Computed values

We ran r2SCAN+rVV10 on a film of hexagonal Tb (0001) on tetragonal SnO$_2$ (100) (remark: this method failed a lab check: work of separation) and found that its separation work is 5.22 J m-2.